First-principles data

Formula & Space group & Functional & Remark & Result \\
\hline
HfTiIrAl8 & I4/mmm, no. 139 & HSE06 & - & unit cell volume 723.1 Å³; number of formula units Z 4 \\
InCl & Cm, no. 8 & r2SCAN & - & volume of the conventional unit cell 364.4 Å³; number of formula units Z 6 \\
Cr3Co4Zn & R-3m, no. 166 & HSE06 & doubtful: the cell isn't fully relaxed & unit cell volume (hexagonal axes) 325.2 Å³; number of atoms in the cell 24; volume per atom 13.55 Å³ \\
GeLu2TiO6 & R3, no. 146 & MACE-MPA-0 (machine-learned potential) & - & unit cell volume (hexagonal axes, 30 atoms) 395.5 Å³; volume per atom 13.18 Å³ \\
I-Cu2WS4 & - & rev-vdW-DF2 & - & unit cell volume 297.4 Å³; number of atoms in the cell 14; volume per atom 21.24 Å³ \\
BaSn2S5 & Pccn, no. 56 & LDA & - & unit cell volume 764.5 Å³; number of formula units Z 4 \\
TiSi2O6 & C222, no. 21 & PBEsol & - & volume of the unit cell (Z = 2) 283.4 Å³; volume per atom 15.74 Å³ \\
MgAl2Te4 & R-3m, no. 166 & PBEsol+D3 & - & volume of the conventional unit cell (hexagonal axes) 635.8 Å³; number of formula units Z 3; volume per atom 30.28 Å³ \\
PbSnBr2 & R-3m, no. 166 & r2SCAN+rVV10 & - & cell volume V (hexagonal axes, Z = 6) 1068 Å³ \\
Sc2CoAl4Si2 & I4/mmm, no. 139 & r2SCAN & - & conventional cell volume (Z = 2) 295.4 Å³ \\
GeSi4C5 & R3m, no. 160 & PBE & - & conventional cell volume (hexagonal axes) 324.8 Å³; number of formula units Z 3 \\
WV3O8 & C2/m, no. 12 & MACE-MPA-0 (machine-learned potential) & - & volume of the conventional unit cell (24 atoms) 266.3 Å³; volume per atom 11.09 Å³ \\
florenskyite (TiFeP) & - & PBEsol & - & cell volume V 142.7 Å³; number of atoms in the cell 12 \\
TiMo3 & Fm-3m & BEEF-vdW & - & cell volume (Z = 4) 252.7 Å³ \\
Ti2BN & P63/mmc, no. 194 & r2SCAN & - & cell volume 163.2 Å³; number of formula units Z 4 \\
Y2ZnGa3 & P3m1 & r2SCAN & - & cell volume 120.9 Å³; number of atoms in the cell 6 \\
Ca3HfRh8 & P3m1, no. 156 & MACE-MPA-0 (machine-learned potential) & - & volume of the unit cell 211.1 Å³; number of formula units Z 1 \\
Ca2MgCrO6 & I4/m & HSE06 & - & conventional cell volume (20 atoms) 213.5 Å³ \\
PbLaBiZrO6 & R3, no. 146 & vdW-DF2 & - & unit cell volume (hexagonal axes) 522.6 Å³; number of formula units Z 3; volume per atom 17.42 Å³ \\
MnIrBr6 & C2/c, no. 15 & vdW-DF-cx & - & conventional cell volume (Z = 4) 841.0 Å³ \\
ilmenite-type MgSnO3 & R-3, no. 148 & vdW-DF-C09 & - & unit cell volume (hexagonal axes) 349.8 Å³; number of formula units Z 6 \\
Mo2O5 & Pc & r2SCAN+U & - & volume of the unit cell (Z = 4) 493.1 Å³ \\
NbVAl6 & P4/mmm, no. 123 & r2SCAN-L & - & unit-cell volume 119.9 Å³; number of atoms in the cell 8 \\
In3GaSbAs3 & Pmm2 & PBEsol & - & unit cell volume (8 atoms) 226.4 Å³ \\
Ta3MnS6 & P63/mcm & LDA & - & cell volume V 311.2 Å³; number of atoms in the cell 20; volume per atom 15.56 Å³ \\
Na10Cu5Ti4GeO20 & C2/m, no. 12 & r2SCAN+U & - & conventional cell volume (80 atoms) 844.0 Å³ \\
In3SnCl5 & Pc, no. 7 & r2SCAN+rVV10 & - & cell volume V 548.3 Å³; number of atoms in the cell 18 \\
La2Rh4ZnIn5 & Cmmm, no. 65 & PET-OMat-S (machine-learned potential) & - & cell volume V 514.0 Å³; number of formula units Z 2 \\
ScRh2Si2 & Fmmm, no. 69 & PBEsol & - & volume of the unit cell 303.7 Å³; number of atoms in the cell 20 \\
La2YCBi & P4/mmm, no. 123 & r2SCAN+rVV10 & - & volume of the unit cell (Z = 1) 133.7 Å³ \\
BaSrIr4Ge4 & Cmmm, no. 65 & HISS & - & volume of the unit cell 393.5 Å³; number of formula units Z 2; volume per atom 19.67 Å³ \\
Sc2Ru3In & Cmmm, no. 65 & HSE06 & - & cell volume 194.4 Å³; number of formula units Z 2; volume per atom 16.20 Å³ \\